DFT results

With DFT-r2SCAN, we obtain for PdHg$_{4}$ in Im$\bar{3}$m a volume of the conventional unit cell (10 atoms) of 248.0 Å³ and a volume per atom of 24.80 Å³.
With DFT-r2SCAN, we obtain for Ca$_{4}$SnBi$_{4}$ in Fd$\bar{3}$m a cell volume (Z = 8) of 2535 Å³.
With DFT-r2SCAN, we obtain for Ga$_{4}$TiO$_{8}$ in C2/m a unit cell volume (26 atoms) of 291.2 Å³ and a volume per atom of 11.20 Å³.
Calculations on Pb$_{3}$STe$_{2}$ in I4/mmm with DFT-r2SCAN yield a cell volume of 387.5 Å³ and a number of formula units Z of 2.